Computed values

DFT-r2SCAN run on Sn3AlBa [No. 63] finished: elastic constant (C44) = 20.0 GPa, elastic constant (C55) = 12.9 GPa, elastic constant (C66) = 16.1 GPa
DFT-r2SCAN run on ZrPd5 [C2/m] finished: elastic constant (C11) = 262 GPa, elastic constant (C12) = 159 GPa, elastic constant (C13) = 119 GPa, elastic constant (C22) = 241 GPa, elastic constant (C23) = 153 GPa, elastic constant (C33) = 269 GPa
DFT-r2SCAN run on IrRhMnW [No. 47] finished: elastic constant (C44) = 203 GPa, elastic constant (C55) = 171 GPa, elastic constant (C66) = 159 GPa
r2SCAN+rVV10 run on In2MnSeS3 [No. 1] finished: elastic constant (C24) = -2.5 GPa, elastic constant (C25) = -0.4 GPa, elastic constant (C26) = 1.8 GPa, elastic constant (C34) = -2.5 GPa, elastic constant (C35) = -2.6 GPa, elastic constant (C36) = 0.9 GPa
DFT-r2SCAN run on RuV2Ge [No. 40] finished: elastic constant (C44) = 142 GPa, elastic constant (C55) = 108 GPa, elastic constant (C66) = 113 GPa
DFT-r2SCAN run on WTiN2 [No. 123] finished: elastic constant (C11) = 493 GPa, elastic constant (C12) = 378 GPa, elastic constant (C13) = 159 GPa, elastic constant (C33) = 701 GPa, elastic constant (C44) = 88.8 GPa, elastic constant (C66) = 249 GPa
r2SCAN+rVV10 run on C10H6Cu2N4 [No. 15] finished: elastic constant (C44) = 4.3 GPa, elastic constant (C55) = 7.2 GPa, elastic constant (C66) = 1.6 GPa, elastic constant (C15) = -0.4 GPa, elastic constant (C25) = -4.0 GPa, elastic constant (C35) = -2.8 GPa
DFT-r2SCAN run on FeTa4P [No. 124] finished: elastic constant (C11) = 384 GPa, elastic constant (C12) = 143 GPa, elastic constant (C13) = 157 GPa, elastic constant (C33) = 380 GPa, elastic constant (C44) = 118 GPa, elastic constant (C66) = 126 GPa
DFT-r2SCAN run on Sn2Zn3PtRh [No. 194] finished: elastic constant (C11) = 174 GPa, elastic constant (C12) = 106 GPa, elastic constant (C13) = 89.8 GPa, elastic constant (C33) = 207 GPa, elastic constant (C44) = 46.8 GPa
r2SCAN+rVV10 run on SmB7O16H8 [No. 2] finished: elastic constant (C11) = 151 GPa, elastic constant (C12) = 34.7 GPa, elastic constant (C13) = 16.3 GPa, elastic constant (C22) = 97.4 GPa, elastic constant (C23) = 16.6 GPa, elastic constant (C33) = 56.3 GPa
DFT-r2SCAN run on LaBS3 [P21/m] finished: elastic constant (C46) = -2.6 GPa
DFT-r2SCAN run on Zn3MnLa2Ge4 [No. 115] finished: elastic constant (C11) = 109 GPa, elastic constant (C12) = 50.8 GPa, elastic constant (C13) = 63.3 GPa, elastic constant (C33) = 128 GPa, elastic constant (C44) = 49.5 GPa, elastic constant (C66) = 34.4 GPa
DFT-r2SCAN run on CuIrLa2 [No. 11] finished: elastic constant (C44) = 11.6 GPa, elastic constant (C55) = 16.4 GPa, elastic constant (C66) = 29.3 GPa, elastic constant (C15) = -0.8 GPa, elastic constant (C25) = 2.8 GPa, elastic constant (C35) = 0.5 GPa
r2SCAN+rVV10 run on ordered Y2Te0.5Se2.5 [No. 12] finished: elastic constant (C44) = 33.5 GPa, elastic constant (C55) = 17.0 GPa, elastic constant (C66) = 23.5 GPa, elastic constant (C15) = -2.2 GPa, elastic constant (C25) = -5.7 GPa, elastic constant (C35) = -11.9 GPa
r2SCAN+rVV10 run on LaB [No. 63] finished: elastic constant (C44) = 4.0 GPa, elastic constant (C55) = 42.1 GPa, elastic constant (C66) = 1.9 GPa
DFT-r2SCAN run on Pt3La4Si [No. 25] finished: elastic constant (C11) = 121 GPa, elastic constant (C12) = 74.5 GPa, elastic constant (C13) = 63.9 GPa, elastic constant (C22) = 108 GPa, elastic constant (C23) = 72.0 GPa, elastic constant (C33) = 96.8 GPa
r2SCAN+rVV10 run on ReTe2 [P-1] finished: elastic constant (C44) = 11.6 GPa, elastic constant (C55) = 12.4 GPa, elastic constant (C66) = 63.9 GPa, elastic constant (C14) = -0.3 GPa, elastic constant (C15) = 0.8 GPa, elastic constant (C16) = 2.7 GPa
DFT-r2SCAN run on Y4AsP2Se [P2/m] finished: elastic constant (C44) = 74.2 GPa, elastic constant (C55) = 74.5 GPa, elastic constant (C66) = 60.9 GPa, elastic constant (C15) = -20.4 GPa, elastic constant (C25) = 19.5 GPa, elastic constant (C35) = -0.6 GPa
DFT-r2SCAN run on ZnPd3Zr2 [No. 99] finished: elastic constant (C11) = 178 GPa, elastic constant (C12) = 149 GPa, elastic constant (C13) = 110 GPa, elastic constant (C33) = 262 GPa, elastic constant (C44) = 51.9 GPa, elastic constant (C66) = 97.0 GPa
DFT-r2SCAN run on Zn9Pd2Y3 [No. 71] finished: elastic constant (C11) = 151 GPa, elastic constant (C12) = 72.7 GPa, elastic constant (C13) = 72.0 GPa, elastic constant (C22) = 130 GPa, elastic constant (C23) = 69.4 GPa, elastic constant (C33) = 148 GPa
DFT-r2SCAN run on BaIrO4 [P-1] finished: elastic constant (C24) = 11.0 GPa, elastic constant (C25) = -3.0 GPa, elastic constant (C26) = -12.5 GPa, elastic constant (C34) = 17.3 GPa, elastic constant (C35) = -7.0 GPa, elastic constant (C36) = 6.5 GPa
DFT-r2SCAN run on Mo2Er2C3 [No. 12] finished: elastic constant (C46) = 10.7 GPa
r2SCAN+rVV10 run on Mn4Na3Te6 [No. 12] finished: elastic constant (C46) = -5.0 GPa
DFT-r2SCAN run on Pd4LaGe [No. 65] finished: elastic constant (C11) = 185 GPa, elastic constant (C12) = 103 GPa, elastic constant (C13) = 101 GPa, elastic constant (C22) = 200 GPa, elastic constant (C23) = 112 GPa, elastic constant (C33) = 219 GPa
DFT-r2SCAN run on Pd2BaGeAs [No. 139] finished: elastic constant (C11) = 132 GPa, elastic constant (C12) = 58.4 GPa, elastic constant (C13) = 60.7 GPa, elastic constant (C33) = 115 GPa, elastic constant (C44) = 44.5 GPa, elastic constant (C66) = 27.1 GPa
r2SCAN+rVV10 run on GeSb4Te4 [No. 164] finished: elastic constant (C11) = 88.6 GPa, elastic constant (C12) = 21.9 GPa, elastic constant (C13) = 24.8 GPa, elastic constant (C33) = 37.8 GPa, elastic constant (C44) = 34.2 GPa, elastic constant (C14) = 17.7 GPa
r2SCAN+U+rVV10 run on NiTeO4 [No. 10] finished: elastic constant (C44) = 95.5 GPa, elastic constant (C55) = 31.4 GPa, elastic constant (C66) = 37.4 GPa, elastic constant (C15) = -7.8 GPa, elastic constant (C25) = -21.8 GPa, elastic constant (C35) = -54.2 GPa
DFT-r2SCAN run on CrTi2Te4 [C2/m] finished: elastic constant (C11) = 95.0 GPa, elastic constant (C12) = 29.0 GPa, elastic constant (C13) = 28.9 GPa, elastic constant (C22) = 99.1 GPa, elastic constant (C23) = 28.9 GPa, elastic constant (C33) = 98.0 GPa
DFT-r2SCAN run on Hf4AuGaN2 [P-6m2] finished: elastic constant (C11) = 308 GPa, elastic constant (C12) = 99.7 GPa, elastic constant (C13) = 122 GPa, elastic constant (C33) = 313 GPa, elastic constant (C44) = 103 GPa
DFT-r2SCAN run on Mg2B2O5 [P21/c] finished: elastic constant (C46) = -3.4 GPa
DFT-r2SCAN run on AlW3V8 [No. 160] finished: elastic constant (C11) = 316 GPa, elastic constant (C12) = 191 GPa, elastic constant (C13) = 154 GPa, elastic constant (C33) = 324 GPa, elastic constant (C44) = 79.4 GPa, elastic constant (C14) = -3.4 GPa
DFT-r2SCAN run on Zr8O2N3 [C2/m] finished: elastic constant (C44) = 126 GPa, elastic constant (C55) = 106 GPa, elastic constant (C66) = 108 GPa, elastic constant (C15) = 13.8 GPa, elastic constant (C25) = 12.1 GPa, elastic constant (C35) = -11.2 GPa